crystal; space group; system; theory; net spin moment [μB/atom]
orthorhombic TaInF8; Cmmm, No. 65; -; r2SCAN+rVV10; 0.00
hexagonal Cu2U3Sb3; P63/mmc, No. 194; -; r2SCAN; 1.11
tetragonal Ta2CuLaO7Cl; P4/mmm, No. 123; -; r2SCAN; 0.00
orthorhombic BiLi5O; Cmcm, No. 63; -; r2SCAN; 0.00
monoclinic VB2F8; C2/m, No. 12; -; OFR2; 0.27
Fe3Rh5; P4/mmm; -; BEEF-vdW; 0.92
rhombohedral SnSiF6; R-3m, No. 166; -; HSE06+D3; 0.00
tetragonal Sc4Si2N; I4/mmm, No. 139; -; r2SCAN; 0.10
orthorhombic FeIr3; Cmcm, No. 63; +2% biaxial strain in the (001) plane, other dimensions held; PBEsol; 0.00
monoclinic Pu3K2O6; C2/m, No. 12; -; r2SCAN+U; 1.27
LiSrWF8; I-4; -; r2SCAN+U; 0.09
BeZnGa4SnGeP8; P-421m; -; r2SCAN; 0.00